Computed values

[MACE-MPA-0 (machine-learned potential)] Ba2BiSbO6 (R-3): cell volume V (hexagonal axes, Z = 3) = 489.5 Å³
[PBEsol] Cs2SeCl2Br4 (I4/mmm): cell volume V (Z = 2) = 586.1 Å³
[PBEsol] MgZnLa2In2 (Cmcm) (remark: doubtful: it relaxed to a cell whose proportions differ from the given one's by over 8%): cell volume = 638.1 Å³, number of atoms in the cell = 24, volume per atom = 26.59 Å³
[r2SCAN] K2SeO3 (P-3m1): cell volume (12 atoms) = 229.1 Å³
[r2SCAN] indium gallium nitride (InGa3N4) (Pmn21): unit cell volume = 197.0 Å³, number of formula units Z = 2, volume per atom = 12.31 Å³
[PET-OMat-S (machine-learned potential)] cobalt nickel silicide (CoNiSi4) (P4/mmm): unit cell volume (Z = 1) = 77.64 Å³
[r2SCAN+rVV10] thallium titanium oxide (Tl4TiO4) (P-1): conventional cell volume (Z = 2) = 354.1 Å³
[PBEsol] Al2PSb (P3m1): cell volume = 98.34 Å³, number of formula units Z = 1
[MACE-MPA-0 (machine-learned potential)] strontium nickel hydride (SrNiH6) (R-3m): volume of the unit cell (hexagonal axes) = 229.6 Å³, number of atoms in the cell = 24
[HSE06] 1T-PdSe2: conventional cell volume (Z = 1) = 60.81 Å³
[PBEsol] cinnabar CdTe (P3121): volume of the unit cell = 181.8 Å³, number of formula units Z = 3
[r2SCAN] ordered Mg0.5Zn0.5Se (Pmn21): unit cell volume (8 atoms) = 195.4 Å³, volume per atom = 24.42 Å³
[r2SCAN+D3] sodium vanadium oxide (NaV2O4) (C2/c): volume of the conventional unit cell (28 atoms) = 320.3 Å³, volume per atom = 11.44 Å³
[PBEsol] barium gold silver germanide (Ba2AuAg3Ge4) (P-4m2): cell volume V (10 atoms) = 223.1 Å³, volume per atom = 22.31 Å³
[revPBE] ilmenite-type SnMnO3: volume of the conventional unit cell (hexagonal axes) = 384.1 Å³, number of atoms in the cell = 30, volume per atom = 12.80 Å³
[MACE-MPA-0 (machine-learned potential)] NiPt3 (R-3m): unit cell volume (hexagonal axes) = 175.5 Å³, number of atoms in the cell = 12
[HISS] Cd2Ge2As3P (C2): volume of the conventional unit cell = 385.5 Å³, number of atoms in the cell = 16
[optB86b-vdW] vanadium tungsten silicide (V2WSi2) (P4/mbm): unit-cell volume (Z = 2) = 134.5 Å³, volume per atom = 13.45 Å³
[PBEsol] Cu2HfSe3 (P21/m): unit-cell volume (12 atoms) = 243.3 Å³, volume per atom = 20.27 Å³
[MACE-MPA-0 (machine-learned potential)] Co6Ge5Al (Cmmm): volume of the unit cell = 284.0 Å³, number of atoms in the cell = 24
[PBEsol] copper gallium aluminum selenide (Cu2GaAlSe4) (I-4): unit cell volume = 342.9 Å³, number of formula units Z = 2, volume per atom = 21.43 Å³
[r2SCAN] thortveitite-type In2Ge2O7 (C2/m): cell volume = 286.7 Å³, number of formula units Z = 2, volume per atom = 13.03 Å³
[PBE+D3(BJ)] delafossite AgInO2: cell volume (hexagonal axes, Z = 3) = 182.8 Å³
[r2SCAN] K-Sr-Ca compound KSr2Ca3 (P4/mmm): unit cell volume (Z = 1) = 310.0 Å³
[r2SCAN+rVV10] SrTiO3 (R-3c): cell volume (hexagonal axes, 30 atoms) = 354.9 Å³
[r2SCAN] Sc-Ni compound ScNi (Pnma): cell volume = 130.4 Å³, number of atoms in the cell = 8
[PET-OMat-S (machine-learned potential)] barium cobalt oxide (Ba2Co3O5) (Immm): unit cell volume = 291.4 Å³, number of atoms in the cell = 20, volume per atom = 14.57 Å³
[r2SCAN+SOC] zinc-blende InP (F-43m): cell volume V (Z = 4) = 205.6 Å³, volume per atom = 25.70 Å³
[r2SCAN] Li24CrNb7O28 (P1): unit cell volume = 583.8 Å³, number of atoms in the cell = 60, volume per atom = 9.730 Å³
[HSE06+D3(BJ)] NbSe2IBr (P-1): cell volume = 261.0 Å³, number of formula units Z = 2, volume per atom = 26.10 Å³
[r2SCAN+U+rVV10] NaTlFeCl5 (C2/c): cell volume = 914.2 Å³, number of formula units Z = 4
[vdW-DF3-opt1] Sr-Au-Cu compound Sr2AuCu (R3m): unit cell volume (hexagonal axes, 12 atoms) = 382.9 Å³